Q: What does DFT (r2SCAN) give for Zr2SnC MAX phase [P63/mmc, no. 194]?
A: The E_hull is 0.0 meV per atom, the E_coh per atom is 6.44 eV/atom, the electronic density of states at the Fermi level N(EF) is 0.39 per eV per atom, the band value of the electronic specific heat coefficient is 3.68 mJ/(mol K²), the ρ_calc is 7.19 g/cm3 and the formation energy with SOC is -0.880 eV/atom.
In the lab, it shows a density of 7.16 g/cm³ (211 MAX phase, theoretical density from lattice parameters).

Task: estimate the r²SCAN+rVV10 result for Sr2La4As3N2 [I4/mmm, no. 139].
Answer: E_hull 70 meV per atom, E_coh per atom 5.09 eV/atom, electronic density of states at the Fermi level N(EF) 0.24 per eV per atom, band value of the electronic specific heat coefficient 6.2 mJ/(mol K²) and ρ_calc 5.55 g/cm3

Task: estimate the DFT (r2SCAN) result for CaAu2GaGe [P4/nmm, no. 129].
Answer: E_hull 20 meV per atom, E_coh per atom 3.67 eV/atom, electronic density of states at the Fermi level N(EF) 0.41 per eV per atom, band value of the electronic specific heat coefficient 4.80 mJ/(mol K²), ρ_calc 9.45 g/cm3 and formation energy with SOC -0.566 eV/atom

Q: What does DFT (r2SCAN) give for Sc3RuAl3Sn2 [P-62m, no. 189]?
A: The E_hull is 33 meV per atom, the E_coh per atom is 4.64 eV/atom, the electronic density of states at the Fermi level N(EF) is 0.28 per eV per atom, the band value of the electronic specific heat coefficient is 6.03 mJ/(mol K²), the ρ_calc is 5.22 g/cm3 and the formation energy with SOC is -0.681 eV/atom.

Task: estimate the DFT (r2SCAN) result for Ag2Zn3Ga3 [C2/m, no. 12].
Answer: E_hull 92 meV per atom, E_coh per atom 2.27 eV/atom, electronic density of states at the Fermi level N(EF) 0.24 per eV per atom, band value of the electronic specific heat coefficient 4.48 mJ/(mol K²) and ρ_calc 7.80 g/cm3

Task: estimate the DFT (r2SCAN) result for Sr2Zn5Ge3 [P4mm, no. 99].
Answer: E_hull 2 meV per atom, E_coh per atom 2.68 eV/atom, electronic density of states at the Fermi level N(EF) 0.24 per eV per atom, band value of the electronic specific heat coefficient 5.7 mJ/(mol K²) and ρ_calc 6.00 g/cm3

Q: What does DFT (r2SCAN) give for Sr4Fe3RuO12 [P4/mmm, no. 123]?
A: The E_hull is 5 meV per atom, the E_coh per atom is 5.33 eV/atom, the electronic density of states at the Fermi level N(EF) is 0.03 per eV per atom, the band value of the electronic specific heat coefficient is 1.4 mJ/(mol K²) and the ρ_calc is 5.78 g/cm3.

Task: estimate the PET-OMAD-S (machine-learned potential) result for TaRu2Ti [Fm-3m, no. 225].
Answer: lowest zone-centre optic mode frequency (negative when imaginary) 170.6 cm⁻¹, average linear CTE at 300 K 7.232 ×10⁻⁶ K⁻¹, Grüneisen parameter at 300 K 1.909, molar heat capacity at constant pressure and 300 K 95.16 J/(mol K) and standard entropy at 298.15 K 128.40 J/(mol K)

Q: What does DFT (r2SCAN) give for Be2(BO3)(OH) [Pbca, no. 61]?
A: The heat capacity Cv at 50 K is 5.6 J/(mol K), the heat capacity Cv at 100 K is 22.4 J/(mol K), the heat capacity Cv at 200 K is 61.6 J/(mol K), the heat capacity Cv at 298 K is 96.0 J/(mol K), the heat capacity Cv at 600 K is 152.0 J/(mol K) and the heat capacity Cv at 1000 K is 176.0 J/(mol K).

Q: What does DFT (r2SCAN) give for Ca2Pd5Cu2Ag [P4/mbm]?
A: The E_hull is 35 meV per atom, the E_coh per atom is 3.96 eV/atom, the electronic density of states at the Fermi level N(EF) is 0.25 per eV per atom, the band value of the electronic specific heat coefficient is 6.0 mJ/(mol K²) and the ρ_calc is 8.27 g/cm3.

Q: What does DFT (r2SCAN) give for Hf2CuGa2 [C2/m]?
A: The E_hull is 14 meV per atom, the E_coh per atom is 4.97 eV/atom, the electronic density of states at the Fermi level N(EF) is 0.34 per eV per atom, the band value of the electronic specific heat coefficient is 3.95 mJ/(mol K²), the ρ_calc is 10.99 g/cm3 and the formation energy with SOC is -0.507 eV/atom.

Task: estimate the r²SCAN+U result for Sr2ZrVO6 [P-1, no. 2].
Answer: heat capacity Cv at 50 K 36 J/(mol K), heat capacity Cv at 100 K 95 J/(mol K), heat capacity Cv at 200 K 167 J/(mol K), heat capacity Cv at 298 K 202 J/(mol K), heat capacity Cv at 600 K 235 J/(mol K) and heat capacity Cv at 1000 K 244 J/(mol K)

Q: What does DFT (r2SCAN) give for Y2GaSi2 [P4/mbm, no. 127]?
A: The E_hull is 66 meV per atom, the E_coh per atom is 4.82 eV/atom, the electronic density of states at the Fermi level N(EF) is 0.34 per eV per atom, the band value of the electronic specific heat coefficient is 4.00 mJ/(mol K²) and the ρ_calc is 4.91 g/cm3.

Task: estimate the DFT (r2SCAN) result for Lu5Ge3 [P63/mcm, no. 193].
Answer: E_hull 0.0 meV per atom, E_coh per atom 5.03 eV/atom, electronic density of states at the Fermi level N(EF) 0.43 per eV per atom, band value of the electronic specific heat coefficient 8.16 mJ/(mol K²) and ρ_calc 9.97 g/cm3

Q: What does PBEsol+DMFT give for Nb2GaC MAX phase [P63/mmc]?
A: The Sommerfeld coefficient γ is 4.692 mJ/(mol K²).

Task: estimate the DFT (r2SCAN) result for ScAl2Ge [I4/mmm, no. 139].
Answer: E_hull 44 meV per atom, E_coh per atom 4.21 eV/atom, electronic density of states at the Fermi level N(EF) 0.26 per eV per atom, band value of the electronic specific heat coefficient 2.48 mJ/(mol K²) and ρ_calc 4.11 g/cm3

Task: estimate the PBEsol+DMFT result for BaCoIrAs2 [F222, no. 22].
Answer: Sommerfeld coefficient γ 10.885 mJ/(mol K²)

Q: What does DFT (r2SCAN) give for Zr2MnOs3 [R-3m, no. 166]?
A: The E_hull is 24 meV per atom, the E_coh per atom is 6.93 eV/atom, the electronic density of states at the Fermi level N(EF) is 0.68 per eV per atom, the band value of the electronic specific heat coefficient is 9.60 mJ/(mol K²), the ρ_calc is 13.57 g/cm3 and the formation energy with SOC is -0.452 eV/atom.

Q: What does DFT (r2SCAN) give for LaNi6Cu6 [Immm, no. 71]?
A: The E_hull is 48 meV per atom, the E_coh per atom is 4.31 eV/atom, the electronic density of states at the Fermi level N(EF) is 0.58 per eV per atom, the band value of the electronic specific heat coefficient is 17.7 mJ/(mol K²) and the ρ_calc is 8.83 g/cm3.

Task: estimate the r²SCAN+rVV10 result for melt-quenched amorphous Sn0.37In0.31Si0.23Hf0.09O1.85 (remark: a learned potential made the glass).
Answer: phonon entropy Sph (T = 300 K) 2.31 k_B per atom and zero-point vibrational energy 74.7 meV per atom

Q: What does PBEsol+DMFT give for VRh3 [Pm-3m, no. 221]?
A: The Sommerfeld coefficient γ is 6.428 mJ/(mol K²).

Task: estimate the DFT (r2SCAN) result for YPdGe3 [Cmmm, no. 65].
Answer: E_hull 59 meV per atom, E_coh per atom 4.56 eV/atom, electronic density of states at the Fermi level N(EF) 0.24 per eV per atom, band value of the electronic specific heat coefficient 2.85 mJ/(mol K²) and ρ_calc 7.01 g/cm3

Q: What does DFT (r2SCAN) give for LaNi2Cu3 [P6/mmm, no. 191]?
A: The E_hull is 0.0 meV per atom, the E_coh per atom is 4.36 eV/atom, the electronic density of states at the Fermi level N(EF) is 0.33 per eV per atom, the band value of the electronic specific heat coefficient is 4.68 mJ/(mol K²) and the ρ_calc is 8.43 g/cm3.
In the lab, it shows a Sommerfeld coefficient of 8.58 mJ/(mol K²) (Haucke compound, polycrystal, low-temperature calorimetry).

Q: What does PBEsol+DMFT give for V2InN [P63/mmc, no. 194] (on the lattice of Ti2InN)?
A: The Sommerfeld coefficient γ is 12.640 mJ/(mol K²).

Task: estimate the PBEsol+DMFT result for TaAuPtPd [I-4m2, no. 119].
Answer: Sommerfeld coefficient γ 7.240 mJ/(mol K²)

Q: What does DFT (r2SCAN) give for MgOs3B4 [Cmcm, no. 63]?
A: The E_hull is 0.0 meV per atom, the E_coh per atom is 6.61 eV/atom, the electronic density of states at the Fermi level N(EF) is 0.29 per eV per atom, the band value of the electronic specific heat coefficient is 5.36 mJ/(mol K²), the ρ_calc is 12.61 g/cm3 and the formation energy with SOC is -0.241 eV/atom.

Task: estimate the PBEsol+DMFT result for Ti6CN5 [P-6m2, no. 187].
Answer: Sommerfeld coefficient γ 32.63 mJ/(mol K²)

Q: What does DFT (r2SCAN) give for Mg2ZrSn [P4/mmm]?
A: The E_hull is 18 meV per atom, the E_coh per atom is 3.41 eV/atom, the electronic density of states at the Fermi level N(EF) is 0.37 per eV per atom, the band value of the electronic specific heat coefficient is 3.44 mJ/(mol K²), the ρ_calc is 5.06 g/cm3 and the formation energy with SOC is -0.314 eV/atom.

Q: What does r²SCAN, harmonic, at constant volume give for Ca4Al6O12Te [I-43m, no. 217]?
A: The constant-volume heat capacity at 298 K (r2SCAN, harmonic approximation) is 407 J/(mol K).

Task: estimate the DFT (r2SCAN) result for Zr2Ir6B [Fm-3m, no. 225].
Answer: E_hull 0.0 meV per atom, E_coh per atom 7.59 eV/atom, electronic density of states at the Fermi level N(EF) 0.36 per eV per atom, band value of the electronic specific heat coefficient 7.56 mJ/(mol K²), ρ_calc 17.01 g/cm3 and formation energy with SOC -0.858 eV/atom

Task: estimate the r²SCAN+U result for Ca2LaMn4AmO12 [Pm, no. 6].
Answer: E_hull 18 meV per atom, electronic density of states at the Fermi level N(EF) 0.24 per eV per atom, band value of the electronic specific heat coefficient 11.2 mJ/(mol K²), ρ_calc 6.49 g/cm3 and formation energy with SOC -2.736 eV/atom

Task: estimate the r²SCAN+rVV10 result for Cs3Na2LaBr9 [P-3m1].
Answer: E_hull 86 meV per atom, E_coh per atom 3.34 eV/atom, electronic density of states at the Fermi level N(EF) 0.49 per eV per atom, band value of the electronic specific heat coefficient 17.5 mJ/(mol K²) and ρ_calc 3.92 g/cm3